First-principles data

Task: estimate the r2SCAN shifted to the HSE06 gap result for calcium titanium sulfide (space group Pnma).
Answer: calculated absorption onset relative to the band gap 0.08 eV, direct absorption edge (α = 10 μm⁻¹) 1.42 eV, linear absorption coefficient (direct transitions, 589 nm) 38 per μm and theoretical maximum power conversion efficiency of a 0.5 μm thick solar cell from direct absorption 29.8 %

Q: What does HSE06+BSE give for Li6PO5Br (space group F-43m) (+1.5% biaxial strain in the (001) plane)?
A: The electron–hole binding energy of the lowest direct excitonic state is 0.849 eV, the EX (lowest bright state) is 6.115 eV and the n_BSE(589 nm) is 1.772.

Task: estimate the r2SCAN+rVV10 with HSE06 band edges result for monoclinic ScAl3N4 (010) [wurtzite (11-20)] on rhombohedral YOF (0001).
Answer: VBM of ScAl3N4 relative to YOF 2.41 eV and CBM of ScAl3N4 relative to YOF 0.79 eV

Task: estimate the DFT-r2SCAN result for double half-Heusler FeNiSb2Ti2.
Answer: ab-plane effective electron mass 1.1 m₀ and me*[001] 1.7 m₀

Q: What does r2SCAN, an upper bound give for Cu2CdSiSe4 (space group Pmn21)?
A: The polar well depth is 240.3 meV/atom.

Q: What does DFT-HSE06 give for lithium indium telluride (space group P-3m1) (under uniaxial strain of -0.75% in the [11-20] direction)?
A: The lowest q = 0 optical phonon frequency ν_opt (minus sign if imaginary) is 82.84 1/cm.

Q: What does r2SCAN with HSE06 band edges give for the MoIr3/4H-SiC (0001) interface (remark: this method failed its lab check)?
A: The n-type Schottky barrier height is 2.27 eV and the p-type Schottky barrier height is 0.86 eV.

Task: estimate the DFT-r2SCAN result for O5SiSnSr (space group C2/c) (at a temperature of 600 K).
Answer: cutoff frequency for 50% of the phonon heat transport 96 1/cm and cutoff frequency for 90% of the phonon heat transport 392 1/cm